Computed values

Formula & Space group & Functional & Remark & Unit cell volume [Å³] & Number of atoms in the cell & Volume per atom [Å³] \\
\hline
K$_2$MnF$_5$ (potassium pentafluoromanganate(III)) & P4/mmm & CHGNet 0.3.0 (machine-learned potential) & not the ground state & 147.6 & 8 & 18.45 \\